Cu3HgMgS5 (R3m) by DFT-PBEsol -> volume of the conventional unit cell (hexagonal axes) 579.3 Å³, number of formula units Z 3